{"formula": "La₂Ag₃Al₅", "sg": "#115", "xc": "DFT-r2SCAN", "La 5d electron count per atom (filled states)": 2.2, "barycentre of the filled part of the La 5d band referenced to the Fermi energy [eV]": -2.16, "La 4f electron count per atom (filled states)": 0.2, "barycentre of the filled part of the La 4f band referenced to the Fermi energy [eV]": -1.57, "Ag 4d electron count per atom (filled states)": 9.8, "barycentre of the filled part of the Ag 4d band referenced to the Fermi energy [eV]": -5.24}
{"formula": "Th₂Cr₂C₃", "sg": "#12", "xc": "DFT-r2SCAN", "Th 6d electron count per atom (filled states)": 2.6, "Th 5f electron count per atom (filled states)": 0.6, "barycentre of the filled part of the Th 5f band referenced to the Fermi energy [eV]": -2.00, "Cr 3d electron count per atom (filled states)": 4.9, "barycentre of the filled part of the Cr 3d band referenced to the Fermi energy [eV]": -2.25, "C 2p electron count per atom (filled states)": 3.1}
{"formula": "η-Ti₄Zn₂N", "xc": "DFT-r2SCAN", "Ti 3d electron count per atom (filled states)": 3.0, "barycentre of the filled part of the Ti 3d band referenced to the Fermi energy [eV]": -1.66, "Zn 3d electron count per atom (filled states)": 9.9, "barycentre of the filled part of the Zn 3d band referenced to the Fermi energy [eV]": -7.63, "N 2p electron count per atom (filled states)": 4.2, "barycentre of the filled part of the N 2p band referenced to the Fermi energy [eV]": -4.78}
{"formula": "LaMg2Bi2", "sg": "P-3m1", "xc": "r²SCAN+rVV10", "La 5d electron count per atom (filled states)": 2.3, "barycentre of the filled part of the La 5d band referenced to the Fermi energy [eV]": -2.59, "La 4f electron count per atom (filled states)": 0.2, "barycentre of the filled part of the La 4f band referenced to the Fermi energy [eV]": -1.96, "Bi 6s electron count per atom (filled states)": 1.7, "barycentre of the filled part of the Bi 6s band referenced to the Fermi energy [eV]": -11.85}
{"formula": "Sr₂InRuO₆", "sg": "#225", "xc": "DFT-r2SCAN", "In 5s electron count per atom (filled states)": 0.4, "barycentre of the filled part of the In 5s band referenced to the valence band edge Ev [eV]": -6.72, "In 5p electron count per atom (filled states)": 0.7, "barycentre of the filled part of the In 5p band referenced to the valence band edge Ev [eV]": -4.42, "Ru 4d electron count per atom (filled states)": 5.5, "barycentre of the filled part of the Ru 4d band referenced to the valence band edge Ev [eV]": -4.42}
{"formula": "ScFePt₆", "sg": "#123", "xc": "DFT-r2SCAN", "Sc 3d electron count per atom (filled states)": 1.9, "barycentre of the filled part of the Sc 3d band referenced to the Fermi energy [eV]": -3.16, "Fe 3d electron count per atom (filled states)": 6.3, "barycentre of the filled part of the Fe 3d band referenced to the Fermi energy [eV]": -4.31, "Pt 5d electron count per atom (filled states)": 9.0, "barycentre of the filled part of the Pt 5d band referenced to the Fermi energy [eV]": -3.53}
{"formula": "Fe6NiP4", "sg": "P-6m2", "xc": "DFT-r2SCAN", "Fe 3d electron count per atom (filled states)": 6.9, "barycentre of the filled part of the Fe 3d band referenced to the Fermi energy [eV]": -2.75, "Ni 3d electron count per atom (filled states)": 8.9, "barycentre of the filled part of the Ni 3d band referenced to the Fermi energy [eV]": -1.90, "P 3p electron count per atom (filled states)": 3.8, "barycentre of the filled part of the P 3p band referenced to the Fermi energy [eV]": -5.51}
{"formula": "Nb₂FeP", "sg": "#11", "xc": "DFT-r2SCAN", "Nb 4d electron count per atom (filled states)": 4.4, "barycentre of the filled part of the Nb 4d band referenced to the Fermi energy [eV]": -2.69, "Fe 3d electron count per atom (filled states)": 6.8, "barycentre of the filled part of the Fe 3d band referenced to the Fermi energy [eV]": -2.40, "P 3p electron count per atom (filled states)": 3.6, "barycentre of the filled part of the P 3p band referenced to the Fermi energy [eV]": -5.11}
{"formula": "Cr5Fe", "sg": "Cmmm", "xc": "DFT-r2SCAN", "Cr 3d electron count per atom (filled states)": 5.1, "barycentre of the filled part of the Cr 3d band referenced to the Fermi energy [eV]": -2.52, "Fe 3d electron count per atom (filled states)": 6.8, "barycentre of the filled part of the Fe 3d band referenced to the Fermi energy [eV]": -2.39}
{"formula": "Ni₃Au₂Sn₂", "sg": "#166", "xc": "DFT-r2SCAN", "Ni 3d electron count per atom (filled states)": 9.0, "barycentre of the filled part of the Ni 3d band referenced to the Fermi energy [eV]": -1.73, "Au 5d electron count per atom (filled states)": 9.7, "barycentre of the filled part of the Au 5d band referenced to the Fermi energy [eV]": -4.73, "Sn 5s electron count per atom (filled states)": 1.5, "barycentre of the filled part of the Sn 5s band referenced to the Fermi energy [eV]": -8.31}
{"formula": "Na₂SrCeF₈", "sg": "#119", "xc": "DFT-r2SCAN", "Ce 5d electron count per atom (filled states)": 1.1, "barycentre of the filled part of the Ce 5d band referenced to the valence band edge Ev [eV]": -2.29, "Ce 4f electron count per atom (filled states)": 0.8, "barycentre of the filled part of the Ce 4f band referenced to the valence band edge Ev [eV]": -1.14, "F 2p electron count per atom (filled states)": 5.6, "barycentre of the filled part of the F 2p band referenced to the valence band edge Ev [eV]": -1.21}
{"formula": "Mn2As3", "sg": "C2/m", "xc": "DFT-r2SCAN", "Mn 3d electron count per atom (filled states)": 5.5, "barycentre of the filled part of the Mn 3d band referenced to the Fermi energy [eV]": -3.22, "As 4s electron count per atom (filled states)": 1.8, "barycentre of the filled part of the As 4s band referenced to the Fermi energy [eV]": -11.04, "As 4p electron count per atom (filled states)": 3.7, "barycentre of the filled part of the As 4p band referenced to the Fermi energy [eV]": -3.18}
{"formula": "La₂PtAu₂", "sg": "#12", "xc": "DFT-r2SCAN", "La 5d electron count per atom (filled states)": 2.1, "barycentre of the filled part of the La 5d band referenced to the Fermi energy [eV]": -2.71, "La 4f electron count per atom (filled states)": 0.2, "barycentre of the filled part of the La 4f band referenced to the Fermi energy [eV]": -2.57, "Pt 5d electron count per atom (filled states)": 9.0, "barycentre of the filled part of the Pt 5d band referenced to the Fermi energy [eV]": -3.27}
{"formula": "RuPdCuGe", "sg": "#216", "xc": "DFT-r2SCAN", "Ge 4s electron count per atom (filled states)": 1.4, "barycentre of the filled part of the Ge 4s band referenced to the Fermi energy [eV]": -9.77, "Ge 4p electron count per atom (filled states)": 2.8, "barycentre of the filled part of the Ge 4p band referenced to the Fermi energy [eV]": -4.61}
{"formula": "PuTe", "sg": "#225", "xc": "r²SCAN+rVV10", "Pu 6d electron count per atom (filled states)": 2.2, "Pu 5f electron count per atom (filled states)": 5.6, "barycentre of the filled part of the Pu 5f band referenced to the Fermi energy [eV]": -0.85, "Te 5s electron count per atom (filled states)": 1.5, "barycentre of the filled part of the Te 5s band referenced to the Fermi energy [eV]": -12.04, "Te 5p electron count per atom (filled states)": 4.1}
{"formula": "Pd₄PtSb₂", "sg": "#123", "xc": "DFT-r2SCAN", "Pd 4d electron count per atom (filled states)": 9.4, "barycentre of the filled part of the Pd 4d band referenced to the Fermi energy [eV]": -3.33, "Pt 5d electron count per atom (filled states)": 9.1, "barycentre of the filled part of the Pt 5d band referenced to the Fermi energy [eV]": -3.31, "Sb 5s electron count per atom (filled states)": 1.6, "barycentre of the filled part of the Sb 5s band referenced to the Fermi energy [eV]": -10.43}
{"formula": "Y2Mg2In", "sg": "R-3m", "xc": "DFT-r2SCAN", "Y 4d electron count per atom (filled states)": 2.2, "barycentre of the filled part of the Y 4d band referenced to the Fermi energy [eV]": -1.18, "In 5s electron count per atom (filled states)": 1.3, "barycentre of the filled part of the In 5s band referenced to the Fermi energy [eV]": -5.50, "In 5p electron count per atom (filled states)": 2.9, "barycentre of the filled part of the In 5p band referenced to the Fermi energy [eV]": -1.72}
{"formula": "MnNpO4(OH)2", "sg": "P-1", "xc": "r²SCAN+U", "Mn 3d electron count per atom (filled states)": 4.8, "barycentre of the filled part of the Mn 3d band referenced to the valence band edge Ev [eV]": -3.51, "Np 6d electron count per atom (filled states)": 1.7, "barycentre of the filled part of the Np 6d band referenced to the valence band edge Ev [eV]": -4.03, "Np 5f electron count per atom (filled states)": 3.5, "barycentre of the filled part of the Np 5f band referenced to the valence band edge Ev [eV]": -2.57}
{"formula": "K₇BiO₂", "sg": "#65", "xc": "r²SCAN+rVV10", "K 3p electron count per atom (filled states)": 5.9, "barycentre of the filled part of the K 3p band referenced to the valence band edge Ev [eV]": -14.82, "Bi 6s electron count per atom (filled states)": 1.8, "barycentre of the filled part of the Bi 6s band referenced to the valence band edge Ev [eV]": -9.27, "Bi 6p electron count per atom (filled states)": 4.6, "barycentre of the filled part of the Bi 6p band referenced to the valence band edge Ev [eV]": -0.66}
{"formula": "BaAgAsTe₃", "sg": "#11", "xc": "r²SCAN+rVV10", "As 4p electron count per atom (filled states)": 2.9, "barycentre of the filled part of the As 4p band referenced to the valence band edge Ev [eV]": -4.35, "Te 5s electron count per atom (filled states)": 1.9, "barycentre of the filled part of the Te 5s band referenced to the valence band edge Ev [eV]": -10.94, "Te 5p electron count per atom (filled states)": 4.7, "barycentre of the filled part of the Te 5p band referenced to the valence band edge Ev [eV]": -2.45}
{"formula": "UFe2Si2", "sg": "I4/mmm", "xc": "DFT-r2SCAN", "Si 3p electron count per atom (filled states)": 2.9, "barycentre of the filled part of the Si 3p band referenced to the Fermi energy [eV]": -3.34}
{"formula": "Ag2Te", "sg": "P-3m1", "xc": "r²SCAN+rVV10", "Ag 4d electron count per atom (filled states)": 9.9, "barycentre of the filled part of the Ag 4d band referenced to the valence band edge Ev [eV]": -4.70, "Te 5s electron count per atom (filled states)": 1.9, "barycentre of the filled part of the Te 5s band referenced to the valence band edge Ev [eV]": -11.49, "Te 5p electron count per atom (filled states)": 4.6, "barycentre of the filled part of the Te 5p band referenced to the valence band edge Ev [eV]": -2.95}
{"formula": "LaAg₃In₂", "sg": "#12", "xc": "DFT-r2SCAN", "La 5d electron count per atom (filled states)": 2.2, "barycentre of the filled part of the La 5d band referenced to the Fermi energy [eV]": -2.14, "La 4f electron count per atom (filled states)": 0.1, "barycentre of the filled part of the La 4f band referenced to the Fermi energy [eV]": -1.80, "Ag 4d electron count per atom (filled states)": 9.8, "barycentre of the filled part of the Ag 4d band referenced to the Fermi energy [eV]": -5.08}
{"formula": "BaSr₃Ca₂", "sg": "#63", "xc": "DFT-r2SCAN", "Ba 5p electron count per atom (filled states)": 6.0, "barycentre of the filled part of the Ba 5p band referenced to the valence band edge Ev [eV]": -14.61}